Simulation summary

B20 CoGe [P213, #198], -3.6% biaxial strain in (001), no Poisson relaxation; r2SCAN; total energy per atom referenced to zero strain: 46.47 meV atom⁻¹; average in-plane stress (tensile positive): -19.05 GPa
GeSi2O6 [C2, #5]; r2SCAN; crystal density: 3.21 g/cm^3; formation energy with respect to competing phases: 29 meV atom⁻¹; cohesive energy (E_coh): 5.95 eV per atom
CdGa2Po4 [I-4, #82]; HSE06; computed energy gap: 0.73 eV
Mg(BF4)2 [C2/m, #12]; r2SCAN+rVV10; energy above the ground-state hull: 62 meV atom⁻¹; cohesive energy (E_coh): 5.21 eV per atom; crystal density: 2.66 g/cm^3
Ta4Mo3 [I4/mmm], -1% uniaxial strain along [100]; revTPSS; computed energy gap: 0.00 eV
Zn2MnS3 [Cc, #9]; r2SCAN shifted to the HSE06 gap; n (λ = 589 nm, E at 9° to a): 2.39; RI at 589 nm (vibration direction 4° from b): 2.40; refractive index (589 nm, nearly ⊥ ab plane): 2.41
KMnInBr4 [P21/m, #11]; r2SCAN+U+rVV10; heat of formation: -1.27 eV per atom
a-O-Zr-Al (18.2 at.% Zr and 18.2 at.% Al, balance O), zirconium-site lanthanum, site average; HSE06 (remark: this method missed its lab check; a learned potential made the glass; only 3 of 6 sites gave a value); vertical transition level (0 → -1) relative to the valence band maximum: 3.01 eV; Ec − E_vert(0→-1): 2.18 eV